compound  symmetry  method  result
rorisite (CaClF)  -  r2SCAN  main component Vzz of the EFG tensor at Ca 0.79 ×10²¹ V/m²; asymmetry parameter η of the Ca EFG tensor 0.00; modulus of the calcium nuclear quadrupole coupling e²Qq/h 0.775 MHz; Ca NQR frequency ν_NQR (highest line) 0.166 MHz; main component Vzz of the EFG tensor at Cl -2.21 ×10²¹ V/m²; asymmetry parameter η of the Cl EFG tensor 0.00
CoFe2P2Ru  Pmc2_1, #26  r2SCAN  main component Vzz of the EFG tensor at Co -1.01 ×10²¹ V/m²; asymmetry parameter η of the Co EFG tensor 0.97; modulus of the cobalt nuclear quadrupole coupling e²Qq/h 10.3 MHz; Co NQR frequency ν_NQR (highest line) 1.98 MHz; main component Vzz of the EFG tensor at Ru 5.08 ×10²¹ V/m²; asymmetry parameter η of the Ru EFG tensor 0.60
CeOAt  P4/nmm  r2SCAN+rVV10  main component Vzz of the EFG tensor at O -0.43 ×10²¹ V/m²; asymmetry parameter η of the O EFG tensor 0.31; modulus of the oxygen nuclear quadrupole coupling e²Qq/h 0.266 MHz; O NQR frequency ν_NQR (highest line) 0.078 MHz; main component Vzz of the EFG tensor at At 3.35 ×10²¹ V/m²; asymmetry parameter η of the At EFG tensor 0.23
Ba2Cd2As2O  P63/mmc  r2SCAN+rVV10  main component Vzz of the EFG tensor at O 9.37 ×10²¹ V/m²; asymmetry parameter η of the O EFG tensor 0.00; modulus of the oxygen nuclear quadrupole coupling e²Qq/h 5.80 MHz; O NQR frequency ν_NQR (highest line) 1.74 MHz